{"compound": "Ca2Ge3O8", "space_group": "C2/m", "system": "Ge_i", "method": "r2SCAN with HSE06 band edges", "remark": "further charges may be stable", "(+4/+2) thermodynamic transition level above the valence band edge [eV]": 2.89, "(+4/+2) thermodynamic transition level below the conduction band edge [eV]": 2.17, "(+2/+1) thermodynamic transition level above the valence band edge [eV]": 3.48, "(+2/+1) thermodynamic transition level below the conduction band edge [eV]": 1.58}
{"compound": "3R-copper indium oxide", "system": "F_O", "method": "r2SCAN with HSE06 band edges", "(+1/0) thermodynamic transition level above the valence band edge [eV]": 1.59, "(+1/0) thermodynamic transition level below the conduction band edge [eV]": 0.10}
{"compound": "Ge(TeO3)2", "space_group": "P21/c", "system": "N on O's site, site 4e at 0.29 0.15 0.99", "method": "HSE06", "(+3/+2) thermodynamic transition level above the valence band edge [eV]": 1.31, "(+3/+2) thermodynamic transition level below the conduction band edge [eV]": 4.07, "(0/-1) thermodynamic transition level above the valence band edge [eV]": 2.07, "(0/-1) thermodynamic transition level below the conduction band edge [eV]": 3.30}
{"compound": "ringwoodite (dimagnesium silicate)", "system": "Al_Si", "method": "HSE06", "remark": "further charges may be stable", "(0/-1) thermodynamic transition level above the valence band edge [eV]": 1.07, "(0/-1) thermodynamic transition level below the conduction band edge [eV]": 5.92}
{"compound": "Bi2S6O21", "space_group": "P-1", "system": "O vacancy, site 2i at 0.23 0.7 0.03", "method": "r2SCAN with HSE06 band edges", "remark": "further charges may be stable", "(-1/-2) thermodynamic transition level above the valence band edge [eV]": 5.05, "(-1/-2) thermodynamic transition level below the conduction band edge [eV]": 0.91}
{"compound": "HgCd2O3", "space_group": "R-3m", "system": "Li_Hg", "method": "DD-RSH-CAM", "remark": "further charges may be stable", "(0/-1) thermodynamic transition level above the valence band edge [eV]": 1.02, "(0/-1) thermodynamic transition level below the conduction band edge [eV]": 0.97}
{"compound": "stannite Ag2CdSnS4", "system": "H_i", "method": "HSE06", "remark": "further charges may be stable", "(+1/-1) thermodynamic transition level above the valence band edge [eV]": 1.27, "(+1/-1) thermodynamic transition level below the conduction band edge [eV]": 0.04}
{"compound": "YScO2Se", "space_group": "P2_1/m", "system": "N_Se", "method": "r2SCAN with HSE06 band edges", "remark": "further charges may be stable", "(+2/+1) thermodynamic transition level above the valence band edge [eV]": 0.28, "(+2/+1) thermodynamic transition level below the conduction band edge [eV]": 2.97, "(+1/-1) thermodynamic transition level above the valence band edge [eV]": 0.92, "(+1/-1) thermodynamic transition level below the conduction band edge [eV]": 2.32}
{"compound": "rhombohedral AgBiSe2", "space_group": "R-3m", "system": "Bi on Se's site", "method": "r2SCAN with HSE06 band edges", "(0/-1) thermodynamic transition level above the valence band edge [eV]": 0.00, "(0/-1) thermodynamic transition level below the conduction band edge [eV]": 0.72}
{"compound": "Ag4HgGe2S7", "space_group": "Cc", "system": "interstitial H", "method": "r2SCAN with HSE06 band edges", "remark": "further charges may be stable", "(+1/-1) thermodynamic transition level above the valence band edge [eV]": 1.52, "(+1/-1) thermodynamic transition level below the conduction band edge [eV]": 0.11}
{"compound": "ilmenite-type zinc tin trioxide", "space_group": "R-3", "system": "Al_Zn", "method": "HSE06", "(+1/0) thermodynamic transition level above the valence band edge [eV]": 3.34, "(+1/0) thermodynamic transition level below the conduction band edge [eV]": 0.02}
{"compound": "LiCa7Ge3H3", "space_group": "Pnma", "system": "As_Ge, Wyckoff site 4c, atomic coordinates 0.39, 0.25, 0.42", "method": "r2SCAN with HSE06 band edges", "(+1/0) thermodynamic transition level above the valence band edge [eV]": 1.23, "(+1/0) thermodynamic transition level below the conduction band edge [eV]": 0.01}
{"compound": "chalcopyrite Ga0.5Al0.5As", "system": "Si_Ga", "method": "r2SCAN with HSE06 band edges", "remark": "further charges may be stable", "(+1/-1) thermodynamic transition level above the valence band edge [eV]": 1.92, "(+1/-1) thermodynamic transition level below the conduction band edge [eV]": 0.16}
{"compound": "half-Heusler ScNiBi", "system": "C_Bi", "method": "r2SCAN with HSE06 band edges", "(0/-1) thermodynamic transition level above the valence band edge [eV]": 0.01, "(0/-1) thermodynamic transition level below the conduction band edge [eV]": 0.25}
{"compound": "baddeleyite-type hafnium(IV) oxide", "system": "(Ta_Hf + Y_Hf) complex", "method": "PBE0", "(+1/0) thermodynamic transition level above the valence band edge [eV]": 0.67, "(0/-1) thermodynamic transition level above the valence band edge [eV]": 5.17, "(-1/-2) thermodynamic transition level above the valence band edge [eV]": 5.79}
{"compound": "2H-SnS2", "space_group": "P-3m1", "system": "S vacancy", "method": "r2SCAN+rVV10 with HSE06 band edges", "remark": "further charges may be stable", "(+2/+1) thermodynamic transition level above the valence band edge [eV]": 1.25, "(+2/+1) thermodynamic transition level below the conduction band edge [eV]": 1.07, "(+1/0) thermodynamic transition level above the valence band edge [eV]": 1.35, "(+1/0) thermodynamic transition level below the conduction band edge [eV]": 0.97}
{"compound": "Bi2GeO5", "space_group": "Cmc2_1", "system": "V_O, Wyck. 8b, frac. coords. 0.25 0.01 0.72", "method": "r2SCAN with HSE06 band edges", "remark": "further charges may be stable", "(+2/0) thermodynamic transition level above the valence band edge [eV]": 2.61, "(+2/0) thermodynamic transition level below the conduction band edge [eV]": 1.15}
{"compound": "corundum (aluminum(III) oxide)", "system": "(C_O + C_O) complex", "method": "HSE06", "remark": "a level of C_O–C_O may be missing", "(+2/+1) thermodynamic transition level above the valence band edge [eV]": 3.58, "(+2/+1) thermodynamic transition level below the conduction band edge [eV]": 4.53, "(+1/0) thermodynamic transition level above the valence band edge [eV]": 4.10, "(+1/0) thermodynamic transition level below the conduction band edge [eV]": 4.00, "(0/-1) thermodynamic transition level above the valence band edge [eV]": 4.80, "(0/-1) thermodynamic transition level below the conduction band edge [eV]": 3.31}
{"compound": "TiSnO4", "space_group": "Cm", "system": "Al_Ti, 2a position with (x, y, z) = (0, 0, 0)", "method": "r2SCAN with HSE06 band edges", "(0/-1) thermodynamic transition level above the valence band edge [eV]": 0.78, "(0/-1) thermodynamic transition level below the conduction band edge [eV]": 2.89}
{"compound": "Sr2ZrO4", "space_group": "Pbam", "system": "Sr vacancy", "method": "HSE06", "(+4/+2) thermodynamic transition level above the valence band edge [eV]": 0.36, "(+4/+2) thermodynamic transition level below the conduction band edge [eV]": 4.75, "(+2/+1) thermodynamic transition level above the valence band edge [eV]": 0.80, "(+2/+1) thermodynamic transition level below the conduction band edge [eV]": 4.31}
{"compound": "Sr3In2P4", "space_group": "Pnnm", "system": "Sn_In", "method": "HSE06", "remark": "further charges may be stable", "(+1/0) thermodynamic transition level above the valence band edge [eV]": 1.32, "(+1/0) thermodynamic transition level below the conduction band edge [eV]": 0.01}
{"compound": "CaFe2O4-type BaLa2O4", "system": "V_Ba", "method": "r2SCAN with HSE06 band edges", "(+1/0) thermodynamic transition level above the valence band edge [eV]": 0.42, "(+1/0) thermodynamic transition level below the conduction band edge [eV]": 4.13, "(0/-2) thermodynamic transition level above the valence band edge [eV]": 0.84, "(0/-2) thermodynamic transition level below the conduction band edge [eV]": 3.71}
{"compound": "CuAu-I ordered In0.5Ga0.5As", "system": "Ce_In", "method": "r2SCAN+rVV10 with HSE06 band edges", "(+1/0) thermodynamic transition level above the valence band edge [eV]": 0.06, "(+1/0) thermodynamic transition level below the conduction band edge [eV]": 0.64}
{"compound": "Pb2B2O5", "space_group": "P1", "system": "N_O, 1a position with (x, y, z) = (0.3, 0.27, 0.84)", "method": "HSE06", "(+2/+1) thermodynamic transition level above the valence band edge [eV]": 0.45, "(+2/+1) thermodynamic transition level below the conduction band edge [eV]": 3.32, "(+1/0) thermodynamic transition level above the valence band edge [eV]": 1.35, "(+1/0) thermodynamic transition level below the conduction band edge [eV]": 2.41, "(0/-1) thermodynamic transition level above the valence band edge [eV]": 1.64, "(0/-1) thermodynamic transition level below the conduction band edge [eV]": 2.12}
{"compound": "Ca4P6O19", "space_group": "P-1", "system": "F_O, atomic position 2i: 0.18, 0.97, 0.44", "method": "HSE06", "(+1/-1) thermodynamic transition level above the valence band edge [eV]": 4.58, "(+1/-1) thermodynamic transition level below the conduction band edge [eV]": 2.85}
{"compound": "RbBSe3", "space_group": "P2_1/c", "system": "V_B", "method": "r2SCAN+rVV10 with HSE06 band edges", "remark": "further charges may be stable", "(0/-1) thermodynamic transition level above the valence band edge [eV]": 0.96, "(0/-1) thermodynamic transition level below the conduction band edge [eV]": 1.54, "(-1/-2) thermodynamic transition level above the valence band edge [eV]": 1.84, "(-1/-2) thermodynamic transition level below the conduction band edge [eV]": 0.66, "(-2/-3) thermodynamic transition level above the valence band edge [eV]": 2.12, "(-2/-3) thermodynamic transition level below the conduction band edge [eV]": 0.38}
{"compound": "calcium difluoride", "space_group": "Fm-3m", "system": "(La_Ca + V_Ca) complex", "method": "r2SCAN", "(0/-1) thermodynamic transition level above the valence band edge [eV]": 0.53}
{"compound": "YAuS2", "space_group": "R-3m", "system": "Mg_Y", "method": "r2SCAN+rVV10 with HSE06 band edges", "(0/-1) thermodynamic transition level above the valence band edge [eV]": 0.08, "(0/-1) thermodynamic transition level below the conduction band edge [eV]": 2.67}
{"compound": "Ca5SeS4", "space_group": "C2/m", "system": "Cl on S's site, site 4i at 0.4 0 0.1", "method": "r2SCAN with HSE06 band edges", "(+1/0) thermodynamic transition level above the valence band edge [eV]": 3.18, "(+1/0) thermodynamic transition level below the conduction band edge [eV]": 0.05}
{"compound": "Mg4Nb2O9", "space_group": "P-3c1", "system": "Dy_Mg, crystallographic site 4d, x/a = 1/3, y/b = 2/3, z/c = 0.31", "method": "HSE06", "remark": "further charges may be stable; 4f levels left out", "(+1/0) thermodynamic transition level above the valence band edge [eV]": 4.56, "(+1/0) thermodynamic transition level below the conduction band edge [eV]": 0.71}
{"compound": "Si2N2O", "space_group": "Cmc21", "system": "N on O's site", "method": "HSE06", "(+1/0) thermodynamic transition level above the valence band edge [eV]": 0.29, "(+1/0) thermodynamic transition level below the conduction band edge [eV]": 6.32, "(0/-1) thermodynamic transition level above the valence band edge [eV]": 2.12, "(0/-1) thermodynamic transition level below the conduction band edge [eV]": 4.48}
{"compound": "antifluorite Na2Se", "space_group": "Fm-3m", "system": "Pr on Na's site", "method": "r2SCAN+rVV10 with HSE06 band edges", "remark": "further charges may be stable; 4f levels left out", "(+2/+1) thermodynamic transition level above the valence band edge [eV]": 2.10, "(+2/+1) thermodynamic transition level below the conduction band edge [eV]": 0.94}